First-principles data

Within r2SCAN+rVV10, Sn-119 Moessbauer spectrometry of orthorhombic Ba₂AuSnSe₅ (Cmc2₁, no. 36) is found to have a Sn isomer shift relative to CaSnO₃ or SnO₂ of 1.52 mm/s, a Sn quadrupole splitting of 0.51 mm/s, an EFG Vzz (Sn) of -6.07 ×10²¹ V/m² and a ηQ(Sn) of 0.34.
HfTiSe4 (P2/m) (at 2 GPa) was studied in rVV10, where its mean atomic volume equals 23.0 A^3/atom.
orthorhombic Mo₃Cr₅ (Cmmm, no. 65) was studied in r²SCAN, where its E_f equals 0.15 eV atom⁻¹.
Within HSE06, tetragonal RhAg₃Zn₄(110) surface (P4/mmm, no. 123) (10.8 Å thick film) is found to have a workfunction of 4.48 eV.
Within r2SCAN with HSE06 band edges, Ga replacing Ge (GaGe) in trigonal Sr₃Al₃Ge₂SbO₁₄ (P321, no. 150) (growth conditions giving the lowest defect formation energy) (remark: further charges may be stable) is found to have a ΔEf(q = +2) with the Fermi energy at the VBM of 1.83 eV, a ΔEf(q = +1) with the Fermi energy at the VBM of 1.39 eV and a ΔEf(q = -1) with the Fermi energy at the VBM of 3.19 eV.
Within G0W0 from HSE06, orthorhombic SrSn₂Se₄ (Fdd2, no. 43) (r2SCAN+rVV10 optimized structure) (remark: it relaxed far from the starting structure) is found to have a calculated band gap of 2.37 eV.
Within r²SCAN, Si replacing Ge (SiGe) in tetragonal LaAg₂SnGe (I4mm, no. 107) (1 in every 5 substituted) is found to have an energy of substitution of 0.10 eV.
Within HSE06, rhombohedral Li₂AgTlCl₆ (R3, no. 146) is found to have a calculated largest Eg near the Fermi energy of 2.880 eV and a calculated electronic gap between occupied and empty levels of 2.583 eV.
triclinic C₉H₁₄F₅PSe (P1̄, no. 2) was studied in r2SCAN+rVV10, where its EFG Vzz (P) equals 5.29 ×10²¹ V/m², its ηQ(P) equals 0.35, its EFG Vzz (Se) equals 51.5 ×10²¹ V/m² and its ηQ(Se) equals 0.06.
Within r2SCAN+U shifted to the HSE06 gap, double perovskite bismuth nickel manganese oxide (P2₁/c, no. 14) is found to have a RI at 589 nm (along b) of 2.90, a refractive index (589 nm, nearly ⊥ ab plane) of 2.93 and a n(589 nm) at 5° from the a axis of 2.96.
orthorhombic Sr₄RhTaO₈ (Cmmm, no. 65) was studied in r²SCAN, where its rms vibrational amplitude of Sr in the a direction at 298 K equals 0.093 angstrom, its b-axis RMS displacement of Sr at 298 K equals 0.067 angstrom, its rms thermal displacement of Sr atoms parallel to c at 298 K equals 0.093 angstrom, its rms vibrational amplitude of Rh in the a direction at 298 K equals 0.047 angstrom, its b-axis RMS displacement of Rh at 298 K equals 0.057 angstrom and its rms thermal displacement of Rh atoms parallel to c at 298 K equals 0.047 angstrom.
Within r²SCAN, tetragonal SrCa₂Sn₉ (P4/mmm, no. 123) is found to have a N(EF) of 0.27 per eV per atom.
Within LAK, tetragonal SrFePtP₂ (I4̄m2, no. 119) is found to have a mean atomic volume of 18.4 A^3/atom.
cubic TiAuAl (F4̄3m, no. 216) was studied in r²SCAN, where its phonon cut-off frequency ν_max equals 334 cm-1, its average phonon frequency equals 208 cm-1, its Debye temperature from the first moment of the phonon density of states equals 399 K, its largest phonon DOS gap equals 47 cm-1, its phonon zero-point energy EZP equals 38.7 meV atom⁻¹ and its specific isochoric heat capacity cv at T = 298 K equals 0.250 kJ/(kg K).
Within HSE06 with spin-orbit coupling, monoclinic LaCF (C2/m, no. 12) is found to have a calculated band gap of 0.00 eV.
Within HSE06 with spin–orbit coupling, the ZnCdSe (18.75% Zn)/Hg₀.₁₈₇₅Zn₀.₁₂₅Cd₀.₂₅Mg₀.₄₃₇₅Se heterojunction grown on InP(001) is found to have a band offset CBM(second layer) − CBM(first layer) of 0.234 eV, a band offset VBM(first layer) − VBM(second layer) of 0.204 eV, a calculated band gap of the first layer of 1.46 eV and a calculated band gap of the second layer of 1.90 eV.
A neutral S vacancy (next to 1 Ag and 3 Cr) in Ag2Cr3TaS8 (R-3m) (28-atom cell, from the pure elements) was studied in GGA-PBEsol, where its E_f equals 2.27 eV.
Within r²SCAN, orthorhombic IrGe (Pnma, no. 62) is found to have a CIELAB lightness of 72, a colour parameter a* of 1, a CIE b* of -1 and a chroma C* of 2.
triclinic C₂₈H₂₂N₂Nd₂O₁₈ (P1̄, no. 2) was studied in r2SCAN+rVV10, where its mean atomic volume equals 9.8 A^3/atom.
Within r²SCAN, tetragonal Pb₂MgSSe₂ (I4mm, no. 107) is found to have a hole effective mass (harmonic mean over directions) of 0.408 m0.
Within r²SCAN, orthorhombic Pd₃Cu₂Au₃ (Pmmm, no. 47) is found to have a Pd-4d N(EF) per eV per Pd atom of 0.42, a Cu-3d N(EF) per eV per Cu atom of 0.15 and an Au-5d N(EF) per eV per Au atom of 0.10.
Within HSE06, P on La's site in amorphous La2O3 (remark: this method missed its lab check; a learned potential made the glass) is found to have a site-to-site standard deviation of the vertical transition level (0 → +1) relative to the valence band maximum of 0.09 eV.
triclinic Fe₇(BF₄)F₂₀ (P1, no. 1) was studied in r2SCAN+U, where its density ρ equals 3.33 g/cc and its decomposition energy (negative if stable) equals 59 meV atom⁻¹.
Sb replacing Bi (SbBi) in tetragonal Hf₃Ni₄Bi₄ (I4̄2m, no. 121) (4e site at (0, 0, 0.27), most favorable growth conditions for the defect) was studied in r2SCAN with HSE06 band edges, where its formation energy ΔEf with the Fermi level at the center of the bandgap equals -0.06 eV.
Within r²SCAN, orthorhombic barium orthogermanate (Ba₂GeO₄) (Pna2₁, no. 33) is found to have a mean Ba Bader volume of 23.9 Å³, a mean Ge Bader volume of 7.8 Å³ and a mean O Bader volume of 15.9 Å³.
Within r2SCAN+rVV10, for the best-conducting or the mean polarisation, tetragonal Ti₄CoSb₂ (I4/mcm, no. 140) (remark: above a zero of ε1 at 0.25 eV that is too damped to count) is found to have an energy of the lowest-lying plasmon mode for the most conducting or the mean polarization of 17.46 eV.
1T-vanadium diselenide was studied in r²SCAN, where its energy barrier for interlayer sliding equals 1.13 meV/Å^2 and its sliding energy barrier (higher value if there are two interlayer gaps) equals 1.13 meV/Å^2.
Within r²SCAN, ZrBi on GaN(000-1) is found to have a γ_int of 0.78 J m-2.
Within r2SCAN+rVV10, triclinic TeSe₂ (P1, no. 1) is found to have an energy above hull (E_hull) of 21 meV atom⁻¹, a cohesive energy of the solid of 2.63 eV atom⁻¹, a density ρ of 5.43 g/cc and an E_form (SOC) of 0.008 eV atom⁻¹.
Within r²SCAN, K2PO2N (Cmcm) is found to have a calculated band gap of 3.64 eV.
Interstitial F in RbNa2TmF6 (R3) (in the growth that favours it most) was studied in r2SCAN with HSE06 band edges, where its ΔEf(q = +1) with the Fermi energy at the VBM equals 0.64 eV, its ΔEf(q = 0) with the Fermi energy at the VBM equals 1.12 eV and its ΔEf(q = -1) with the Fermi energy at the VBM equals 3.43 eV.
hexagonal Sc₃CrAl₃Si₂ (P6̄2m, no. 189) was studied in r²SCAN, where its NN Al–Si separation equals 2.55 angstrom, its NN Cr–Al separation equals 2.61 angstrom and its NN Sc–Cr separation equals 2.80 angstrom.